First-principles data

nickel tin germanide (Ni5SnGe) in P4/mmm / r²SCAN / energy above the convex hull: 57 meV per atom / cohesion energy: 4.50 eV atom⁻¹ / Fermi-level density of states: 0.19 per eV per atom / bare Sommerfeld coefficient: 3.22 mJ/(mol K²) / crystallographic density Dx: 9.01 g/cc / ΔHf (incl. SOC): -0.159 eV atom⁻¹
intermetallic LaAu9Sn2 in R-3m / r²SCAN / energy above the convex hull: 105 meV per atom / cohesion energy: 3.66 eV atom⁻¹ / Fermi-level density of states: 0.42 per eV per atom / bare Sommerfeld coefficient: 12.0 mJ/(mol K²) / crystallographic density Dx: 14.23 g/cc / ΔHf (incl. SOC): -0.226 eV atom⁻¹